DFT results

When the Ba-Ca-Pd-Ga compound BaCaPd2Ga2 (P-3m1, trigonal) is calculated with DFT (r2SCAN), the absorption of a small sphere in water (400 to 700 nm) is 36 μm²/μm³ and the absorption of a small sphere in water (700 to 1350 nm) is 4.5 μm²/μm³. When CuSbTe (P213) is calculated with DFT (r2SCAN), the absorption of a small sphere in water (400 to 700 nm) is 13 μm²/μm³ and the absorption of a small sphere in water (700 to 1350 nm) is 4.6 μm²/μm³. We ran DFT (r2SCAN) on the V-W-Mo compound V4W5Mo (C2/m, monoclinic) and found that its absorption of a small sphere in water (400 to 700 nm) is 11 μm²/μm³ and its absorption of a small sphere in water (700 to 1350 nm) is 4.2 μm²/μm³. When the Pt-Zn compound Pt3Zn5 (Cmmm, orthorhombic) is calculated with DFT (r2SCAN), the absorption of a small sphere in water (400 to 700 nm) is 19 μm²/μm³ and the absorption of a small sphere in water (700 to 1350 nm) is 4.5 μm²/μm³. We ran DFT (r2SCAN) on Ni9Cu2Zn (P4/mmm) and found that its absorption of a small sphere in water (400 to 700 nm) is 19 μm²/μm³ and its absorption of a small sphere in water (700 to 1350 nm) is 3.6 μm²/μm³. We ran DFT (r2SCAN) on the Mg-Pd-Ga compound Mg3Pd3Ga8 (Immm, orthorhombic) and found that its absorption of a small sphere in water (400 to 700 nm) is 13 μm²/μm³ and its absorption of a small sphere in water (700 to 1350 nm) is 4.0 μm²/μm³. When Hf2InB2 (hafnium indium boride) (Cmmm, orthorhombic) is calculated with DFT (r2SCAN), the absorption of a small sphere in water (400 to 700 nm) is 11 μm²/μm³ and the absorption of a small sphere in water (700 to 1350 nm) is 5.5 μm²/μm³. When the Nb-Mo-Ru compound Nb3MoRu2 (Cmmm, orthorhombic) is calculated with DFT (r2SCAN), the absorption of a small sphere in water (400 to 700 nm) is 7.8 μm²/μm³ and the absorption of a small sphere in water (700 to 1350 nm) is 3.1 μm²/μm³. When CaMgSi2 (calcium magnesium silicide) (Pnma, orthorhombic) is calculated with DFT (r2SCAN), the absorption of a small sphere in water (400 to 700 nm) is 12 μm²/μm³ and the absorption of a small sphere in water (700 to 1350 nm) is 7.4 μm²/μm³. When the Y-Ir-In compound Y3Ir2In (P4/mmm, tetragonal) is calculated with DFT (r2SCAN), the absorption of a small sphere in water (400 to 700 nm) is 20 μm²/μm³ and the absorption of a small sphere in water (700 to 1350 nm) is 6.7 μm²/μm³. When the La-Co-Al compound La3Co2Al3 (C2/m, monoclinic) is calculated with DFT (r2SCAN), the absorption of a small sphere in water (400 to 700 nm) is 14 μm²/μm³ and the absorption of a small sphere in water (700 to 1350 nm) is 5.1 μm²/μm³. When the Ti-Mn-Au compound Ti2MnAu (P4/mmm, tetragonal) is calculated with DFT (r2SCAN), the absorption of a small sphere in water (400 to 700 nm) is 17 μm²/μm³ and the absorption of a small sphere in water (700 to 1350 nm) is 5.2 μm²/μm³. We ran DFT (r2SCAN) on the Sr-Mg-In compound SrMg2In2 (I4/mmm, tetragonal) and found that its absorption of a small sphere in water (400 to 700 nm) is 18 μm²/μm³ and its absorption of a small sphere in water (700 to 1350 nm) is 6.3 μm²/μm³. We ran DFT (r2SCAN) on AlB2-type terbium diboride and found that its absorption of a small sphere in water (400 to 700 nm) is 16 μm²/μm³ and its absorption of a small sphere in water (700 to 1350 nm) is 14 μm²/μm³. When CaCuAlSi2 (I-4m2) is calculated with DFT (r2SCAN), the absorption of a small sphere in water (400 to 700 nm) is 9.3 μm²/μm³ and the absorption of a small sphere in water (700 to 1350 nm) is 5.9 μm²/μm³. We ran DFT (r2SCAN) on Ca2MgZn5 (Cmcm) and found that its absorption of a small sphere in water (400 to 700 nm) is 24 μm²/μm³ and its absorption of a small sphere in water (700 to 1350 nm) is 2.9 μm²/μm³. When Sc2Fe3Rh (P63/mmc) is calculated with DFT (r2SCAN), the absorption of a small sphere in water (400 to 700 nm) is 15 μm²/μm³ and the absorption of a small sphere in water (700 to 1350 nm) is 4.0 μm²/μm³. When the La-Pt-In compound La6Pt13In4 (Im-3m, cubic) is calculated with DFT (r2SCAN), the absorption of a small sphere in water (400 to 700 nm) is 15 μm²/μm³ and the absorption of a small sphere in water (700 to 1350 nm) is 5.1 μm²/μm³. When the Ru-Zr-Al compound Ru2ZrAl (Fm-3m, cubic) is calculated with DFT (r2SCAN), the absorption of a small sphere in water (400 to 700 nm) is 11 μm²/μm³ and the absorption of a small sphere in water (700 to 1350 nm) is 7.5 μm²/μm³. When Sc2Pd (Pnma) is calculated with DFT (r2SCAN), the absorption of a small sphere in water (400 to 700 nm) is 20 μm²/μm³ and the absorption of a small sphere in water (700 to 1350 nm) is 6.2 μm²/μm³. When NaYB12 (Fm-3m) is calculated with DFT (r2SCAN), the absorption of a small sphere in water (400 to 700 nm) is 4.2 μm²/μm³ and the absorption of a small sphere in water (700 to 1350 nm) is 0.17 μm²/μm³. We ran DFT (r2SCAN) on Pt3AlB (platinum aluminum boride) (R-3c, rhombohedral) and found that its absorption of a small sphere in water (400 to 700 nm) is 11 μm²/μm³ and its absorption of a small sphere in water (700 to 1350 nm) is 5.7 μm²/μm³. We ran DFT (r2SCAN) on the In-Sn compound In5Sn7 (Pmm2, orthorhombic) and found that its absorption of a small sphere in water (400 to 700 nm) is 3.8 μm²/μm³ and its absorption of a small sphere in water (700 to 1350 nm) is 1.1 μm²/μm³. We ran DFT (r2SCAN) on the Sr-Ca-La-In compound SrCaLa2In4 (R-3m, rhombohedral) and found that its absorption of a small sphere in water (400 to 700 nm) is 22 μm²/μm³ and its absorption of a small sphere in water (700 to 1350 nm) is 5.6 μm²/μm³. When Sc4PI5 (C2/m, monoclinic) is calculated with r2SCAN+rVV10, the absorption of a small sphere in water (400 to 700 nm) is 14 μm²/μm³ and the absorption of a small sphere in water (700 to 1350 nm) is 9.6 μm²/μm³. We ran DFT (r2SCAN) on the Tb-Ru-Ga compound TbRuGa3 (Pm-3m, cubic) and found that its absorption of a small sphere in water (400 to 700 nm) is 13 μm²/μm³ and its absorption of a small sphere in water (700 to 1350 nm) is 4.4 μm²/μm³. When CuIn2Te4 (copper indium telluride) (C2/m, monoclinic) is calculated with r2SCAN+rVV10, the absorption of a small sphere in water (400 to 700 nm) is 10 μm²/μm³ and the absorption of a small sphere in water (700 to 1350 nm) is 6.9 μm²/μm³. We ran DFT (r2SCAN) on Sr3Pt2Si4 (C2/m) and found that its absorption of a small sphere in water (400 to 700 nm) is 19 μm²/μm³ and its absorption of a small sphere in water (700 to 1350 nm) is 6.2 μm²/μm³. We ran DFT (r2SCAN) on Sr2Pd4PtSb3 (strontium palladium platinum antimonide) (P-4m2, tetragonal) and found that its absorption of a small sphere in water (400 to 700 nm) is 31 μm²/μm³ and its absorption of a small sphere in water (700 to 1350 nm) is 7.9 μm²/μm³. When the Mg-Ni-Pd-In compound Mg5NiPd2In2 (P4/mbm, tetragonal) is calculated with DFT (r2SCAN), the absorption of a small sphere in water (400 to 700 nm) is 15 μm²/μm³ and the absorption of a small sphere in water (700 to 1350 nm) is 2.7 μm²/μm³. When La2PtZn4Ge3 (lanthanum platinum zinc germanide) (P-4m2, tetragonal) is calculated with DFT (r2SCAN), the absorption of a small sphere in water (400 to 700 nm) is 12 μm²/μm³ and the absorption of a small sphere in water (700 to 1350 nm) is 5.0 μm²/μm³. We ran DFT (r2SCAN) on the Zr-Ti-Co compound ZrTi2Co (Cmcm, orthorhombic) and found that its absorption of a small sphere in water (400 to 700 nm) is 11 μm²/μm³ and its absorption of a small sphere in water (700 to 1350 nm) is 3.9 μm²/μm³.